First-principles data

Calculations on Ba1 Sb2 Sn4 in #166 with r²SCAN+rVV10 yield an energy above hull of 158 meV/atom, a cohesive energy of 3.33 eV/atom, a states at Fermi level of 0.35 per eV per atom, an unenhanced Sommerfeld coefficient of 5.74 mJ/(mol K²), a density of 6.30 g/cm³ and a formation energy with spin-orbit coupling of -0.229 eV/atom.
Calculations on N1 Ni1 Ti3 in #63 with r2SCAN yield an energy above hull of 4 meV/atom, a cohesive energy of 5.76 eV/atom, a states at Fermi level of 0.57 per eV per atom, an unenhanced Sommerfeld coefficient of 6.65 mJ/(mol K²) and a density of 5.67 g/cm³.